Computed values

Compound, Space group, Functional, Remark, Result
"GaSb, doped with 10^19.62 cm⁻³ Be, grown at 400 °C with anion share 0.45", -, r²SCAN, an upper limit, log10 of the compensating charge per cm³ 12
In3Cr5O12, R3, r²SCAN+U, -, largest atomic moment 2.47 μB; magnetisation 0.78 T; lead of parallel spins over the best other order 0.7 meV per magnetic atom